Simulation summary

In₂Te₃ [P3̄m1]; r²SCAN with spin-orbit coupling; E_inv (r2SCAN, negative for inverted bands): 0.39 eV